Computed values

Compound; Symmetry; System; Method; Remark; Result
aluminium antimonide; No. 136; temperature: 600 K; r2SCAN+rVV10; -; "median free path (heat carriers) 41 nm; median speed (heat carriers) 2.1 km/s; median lifetime (heat carriers) 16 ps"
Ca1 Co1 F5; No. 15; -; r2SCAN+U; -; elastic constant (C46) -10.8 GPa
Cd1 In1 O4 Sc1; No. 160; -; DFT (PBEsol); -; electron effective mass 0.24 electron masses
cobalt metal; No. 225; (111) surface, film thickness 10.0 Å; DFT (PBEsol); -; magnetic moment 1.63 μB per atom
In1 Mg1 Pd1 Ti1; No. 99; -; DFT (r2SCAN); -; "site moments (Ti) 0.76 μB; site moments (Pd) 0.07 μB"
Ag1 S3 Sr1 Y1; No. 62; -; DFT (r2SCAN); -; "field gradient Vzz (Y) 3.52 ×10²¹ V/m²; field gradient's asymmetry (Y) 0.38"
Mo1 Rh9 Ta2; No. 123; neutral vacant Rh site (VRh) (site 2 of 4), 48-site supercell, all Δμ = 0 relative to the elemental phases; DFT (r2SCAN); -; formation energy 2.86 eV
scheelite-type NH4TcO4; -; -; r2SCAN+rVV10; -; "electrons per atom (filled shells, N 2p) 4.2; band centre from the valence band top (filled shells, N 2p) -6.17 eV; electrons per atom (filled shells, H 1s) 0.4; band centre from the valence band top (filled shells, H 1s) -6.27 eV; electrons per atom (filled shells, Tc 4d) 4.2; band centre from the valence band top (filled shells, Tc 4d) -3.88 eV"
Cu3 O14 V4 Zn1; No. 1; -; r2SCAN+U; -; "other spins edge below the valence band top 0.09 eV; other spins edge above the conduction band bottom 0.05 eV"
Co2 Ga1 Ti1; No. 123; -; DFT (r2SCAN); -; "mean Bader basin volume (Co) 13.6 Å³; mean Bader basin volume (Ti) 9.2 Å³; mean Bader basin volume (Ga) 12.7 Å³"
Bi1 Ga1 Sn2; No. 123; -; r2SCAN+rVV10; -; bulk modulus 52 GPa
PuSn3; Pm-3m; -; hybrid DFT (HSE06); not the ground state; calculated band gap 0.00 eV
Ir1 Li1 Te2; No. 164; shear strain of +6.75% between the [11-20] and [1-100] directions; PET-OMAD-S (machine-learned potential); -; lowest optical phonon at the zone centre (negative if imaginary) 138.6 cm⁻¹
As2 La6 S1 Se3; No. 12; -; r2SCAN+rVV10; -; states at the Fermi level 0.41 per eV per atom
HfVP; P-62m; -; DFT (r2SCAN); -; bulk modulus 180 GPa
S5 Sb1 Sc6; No. 12; -; DFT (r2SCAN); -; resistivity times mean free path along worst axis 22.5 ×10⁻¹⁶ Ω m²
Pa1 S8 Sc3 Tl3; No. 166; temperature: 600 K; r2SCAN+rVV10; -; "median speed (heat carriers along the best direction) 1.3 km/s; median lifetime (heat carriers along the best direction) 1.7 ps"
Pb1 Sb2 Te4; No. 166; temperature: 600, bands: hse06, carriers: electrons, doping: 19; r2SCAN's bands fitted to HSE06's (with spin-orbit coupling); -; band gap of the bands used, in HSE06 with spin-orbit coupling 0.13 eV
YFeSb2; P4/nmm; -; DFT (r2SCAN); -; calculated band gap 0.00 eV
Be3(BO3)(CO3)(OH); No. 1; -; hybrid DFT (HSE06); -; "Young's modulus in HSE06 145 GPa; shear modulus in HSE06 57 GPa; bulk modulus in HSE06 103 GPa; Young's modulus over density 62.1 GPa cm³/g"
Bi4 H2 O1 Sr8; No. 139; -; r2SCAN+rVV10; -; formation energy -1.34 eV per atom
Mg2ZnSn2; Ibam; -; DFT (r2SCAN); -; "electrons per atom (filled shells, Zn 3d) 10; band centre from the Fermi level (filled shells, Zn 3d) -7.69 eV; electrons per atom (filled shells, Sn 5s) 1.8; band centre from the Fermi level (filled shells, Sn 5s) -7.08 eV; electrons per atom (filled shells, Sn 5p) 3.5; band centre from the Fermi level (filled shells, Sn 5p) -2.42 eV"
O6 Se2 Ti1; No. 14; temperature: 300 K; DFT (r2SCAN); -; "frequency below which heat is carried (50%) 76 cm-1; frequency below which heat is carried (90%) 359 cm-1"
Cs3 F7 Ti1; No. 127; -; DFT (r2SCAN); without LO-TO splitting; highest zone-center phonon 605 cm⁻¹
PdPt2NiSi2; P3m1; -; MACE-MPA-0 (machine-learned potential); -; "elastic constant C44 64.91 GPa; highest zone-centre vibration of the computed cell 321.7 cm⁻¹; Poisson's ratio (Hill average) 0.355; longitudinal speed of sound in a polycrystal 4.454 km/s; transverse speed of sound in a polycrystal 2.112 km/s; elastic Debye temperature 290.4 K"
Co1 Rh2 Zn1; No. 225; -; DFT (r2SCAN); -; calculated band gap 0.00 eV
cubic KMgH3(110) on an orthorhombic LaCrO3(100) substrate; -; -; r2SCAN+rVV10; -; "work of separation 2.49 J/m²; shortest distance across 1.79 Å; interface dipole -0.189 eV"
Al3 In1 P2 Sb2; No. 156; uniaxially strained by +0.5% along [1-100]; DFT (PBEsol); -; lowest optical phonon at the zone centre (negative if imaginary) 37.72 cm⁻¹
Al2 As5 B2 Ga1; No. 160; -; DFT (PBEsol); -; hole mass (harmonic mean over directions) 0.170 m_e
Hf2RuIr; P4/mmm; -; DFT (r2SCAN); -; "field gradient's asymmetry (Hf) 0.00; field gradient's asymmetry (Ru) 0.00"
Ba1 Pd2 S4; No. 11; -; hybrid DFT (HSE06); -; "calculated least direct gap 2.00 eV; calculated band gap with spin-orbit coupling 1.78 eV"
Ir1 Mg3 Pd2; No. 65; -; DFT (r2SCAN); -; states at Fermi level with spin-orbit coupling 0.22 per eV per atom